optPBE-vdW run on BaMnPF (P4/nmm) finished: conventional cell volume = 152.4 Å³, number of atoms in the cell = 8, volume per atom = 19.05 Å³
HSE06 run on hexagonal manganese selenide (P6_3/mmc) finished: unit cell volume (Z = 2) = 97.16 Å³
SevenNet-0 (machine-learned potential) run on rhombohedral CuIn2 (R3m) finished: unit cell volume (hexagonal axes) = 191.1 Å³, number of formula units Z = 3
MACE-MPA-0 (machine-learned potential) run on Mg5Au (P4/mmm) finished: unit-cell volume (6 atoms) = 128.5 Å³
r2SCAN run on orthorhombic ScRhSi2 (Pnma) finished: unit-cell volume = 241.8 Å³, number of atoms in the cell = 16, volume per atom = 15.11 Å³
PBEsol run on tetragonal BaLa2ZnS5 (I4/mcm) finished: cell volume V = 838.6 Å³, number of formula units Z = 4, volume per atom = 23.29 Å³
OFR2 run on orthorhombic NbTiSe4 (Cmmm) finished: unit cell volume = 271.2 Å³, number of atoms in the cell = 12
r2SCAN run on orthorhombic calcium azide (Fddd) finished: unit cell volume = 736.4 Å³, number of formula units Z = 8
r2SCAN run on cubic Sr6P3N (Ia-3) finished: cell volume = 2594 Å³, number of atoms in the cell = 80
PBE run on PbSnAs2 (R3m) finished: volume of the conventional unit cell (hexagonal axes, 12 atoms) = 430.9 Å³
r2SCAN run on orthorhombic BaAg2SnSe4 (I222) finished: volume of the unit cell = 458.1 Å³, number of atoms in the cell = 16
PBEsol run on tetragonal Cs2Sr2PBi (P4mm) finished: volume of the conventional unit cell (6 atoms) = 255.9 Å³
r2SCAN run on TlAgF4 (C2/c) finished: volume of the unit cell = 347.3 Å³, number of formula units Z = 4
PET-OMat-S (machine-learned potential) run on rhombohedral Ag3Mn3VS8 (R-3m) finished: unit cell volume (hexagonal axes, 45 atoms) = 817.7 Å³
r2SCAN+D3(BJ) run on C10H6Se2 (P-1) finished: cell volume = 418.1 Å³, number of formula units Z = 2, volume per atom = 11.62 Å³
LDA run on trigonal Sc2CuIn3 (P3m1) finished: unit-cell volume (6 atoms) = 120.7 Å³, volume per atom = 20.11 Å³